Simulation summary

compound	symmetry	functional	flat-lens zone efficiency η under 532 nm illumination [%]
Th4TiGe4MoN14	P-4, no. 81	Meep, on r2SCAN with the gap of HSE06	68